Simulation summary

crystal & space group & case & functional & remark & result \\
\hline
Pd6 Y1 Zr1 & P6$_3$/mmc, #194 & - & r2SCAN & - & ρ$_{calc}$ 10.25 g/cc; energy above the convex hull of competing phases 26 meV per atom; atomisation energy per atom 5.16 eV/atom; DOS at E$_F$ 0.17 per eV per atom \\
Ir1 O4 Ru1 (130) & Cmmm, #65 & - & r2SCAN & - & work function 5.6 eV \\
Ag1 Bi2 Fr5 & R$\bar{3}$m, #166 & - & r2SCAN+rVV10 & - & minimum Ag–Bi interatomic distance 2.75 angstrom; minimum Fr–Bi interatomic distance 3.91 angstrom; minimum Fr–Ag interatomic distance 3.93 angstrom; first-neighbor distance r(Fr–Fr) 4.13 angstrom \\
CuSbS3 & R-3 & at 600 K & r2SCAN+rVV10 & - & phonon frequency at 50% of cumulative κ$_{lat}$ (grain size 100 nm) 56 cm^-1; phonon frequency at 90% of cumulative κ$_{lat}$ (grain size 100 nm) 123 cm^-1 \\
TiSnF6 & Fm-3m & - & r2SCAN & - & bulk modulus 56 GPa \\
Pt1 Sb1 Si1 & Pbca, #61 & - & r2SCAN & may be too low, without LO-TO splitting & highest lattice vibrational frequency 435 cm^-1 \\
As2 Ba2 Ca1 & P2$_1$/c, #14 & - & r2SCAN+rVV10 & - & magnetic moment per atom 0.0 μB/atom \\
Heusler MgNi2In & Fm-3m & (100) surface, ending in half a plane of Ni over MgIn & r2SCAN & - & scalar surface stress ½ Tr f (positive if tensile) -0.5 N/m \\
Ac1 Mn2 O8 Pa1 & I$\bar{4}$, #82 & - & r2SCAN+U & - & E above hull 203 meV per atom; ρ$_{calc}$ 7.17 g/cc; formation energy per atom including spin-orbit coupling -2.743 eV/atom \\
Ga2 Ge1 Li2 S6 & Fdd2, #43 & - & r2SCAN & - & electronic part of the relative permittivity (ε$_{el}$) 4.65; lattice contribution to the permittivity ε$_{latt}$ 4.64; RI 2.16; birefringence 0.071; optical reflectivity at photon energies below E$_g$ 0.134; electronic contribution to the polarizability 31.4 Å³ per formula unit \\
zinc-blende boron monophosphide & F$\bar{4}$3m, #216 & p-type transport & PBEsol on HSE06 bands + SOC & - & carrier drift mobility (300 K) 1100 cm2/V·s; 300 K thermoelectric weighted mobility (μ$_W$) 940 cm2/V·s; D(300 K) 28 cm²/s; momentum scattering time (300 K) 270 fs; percent of resistivity from LA and TA phonons (rounded to the nearest 5%) 55; transport effective mass at 300 K 0.44 mₑ \\
Ca1 La1 Se2 & P4/mmm, #123 & - & r2SCAN+rVV10 & - & volume 27 Å³ per atom \\
Fe1 In1 O6 Te1 & P$\bar{4}$2$_1$m, #113 & - & HSE06 & - & calculated energy band gap 3.2 eV \\
Al4 As4 S1 Zn1 & R3m, #160 & -1.2% biaxial strain in the (0001) plane & LDA & - & directionally averaged hole effective mass (harmonic mean) 0.287 mₑ \\
Rb$_2$Co(H$_2$P$_2$O$_7$)$_2$·2H$_2$O & P$\bar{1}$, #2 & - & r2SCAN+U & - & volume 12 Å³ per atom \\
Mo1 Ni1 Rh2 & Pmmn, #59 & - & r2SCAN & - & mean net atomic charge of Mo from Bader analysis 0.98 e; mean net atomic charge of Ni from Bader analysis -0.08 e; mean net atomic charge of Rh from Bader analysis -0.45 e \\
cubic MgAg(100) on orthorhombic FeAl$_6$(001) & - & - & r2SCAN+rVV10 & - & interfacial work of separation 2.31 J/m^2; minimum distance across the interface d$_{min}$ 2.49 angstrom; CPD -0.13 eV \\
Ca1 Fe1 N2 Sr1 & C2/m, #12 & -2.25% uniaxial strain along [100] & PBEsol0 & - & magnetic moment per atom 0.0 μB/atom \\
Ga1 La3 Se7 Zn1 & P6$_3$, #173 & - & r2SCAN+rVV10 & - & energy spacing of the two uppermost valence bands 0.07 eV \\
Cd8 Cr1 Te32 Zn23 & P$\bar{4}$2m, #111 & - & r2SCAN+rVV10 & the magnetic order is undecided & magnetic moment per atom 0.1 μB/atom \\
lithium aluminum nitride (Li$_3$AlN$_2$) & Ia$\bar{3}$, #206 & Al$_{N}$, site 24d at 0.22 0 0.25, in the growth that favours it most & r2SCAN with HSE06 band edges & further charges may be stable & formation energy at the VBM for charge state +2 2.52 eV; formation energy at the VBM for charge state +1 5.27 eV; formation energy at the VBM for charge state 0 7.86 eV; formation energy at the VBM for charge state -1 11.30 eV; formation energy at the VBM for charge state -2 15.46 eV \\
O8 P2 Zn1 Zr1 & I$\bar{4}$m2, #119 & - & PBE0 & - & calculated minimum direct band gap 7.33 eV; ρ$_{calc}$ 4.58 g/cc; energy above the convex hull of competing phases 49 meV per atom \\
C3 N1 S4 Sc8 & R$\bar{3}$m, #166 & - & r2SCAN & - & Bader volume averaged over Sc sites 9.7 Å^3; Bader volume averaged over C sites 17.9 Å^3; Bader volume averaged over N sites 16.2 Å^3; Bader volume averaged over S sites 23.0 Å^3 \\
Bi1 Cu2 F8 Na1 & I422, #97 & at 300 K & r2SCAN & - & κ$_{ph}$ 1.4 W m⁻¹ K⁻¹; isotopically pure κ$_{ph}$ 1.4 W m⁻¹ K⁻¹; lattice thermal conductivity at a crystallite size of 100 nm 1.3 W m⁻¹ K⁻¹; lattice heat diffusivity 0.50 mm²/s; constant-volume volumetric heat capacity ρc_v 2.83 MJ/(m³ K); C$_v$-weighted anharmonic phonon linewidth as % of frequency 6.3 \\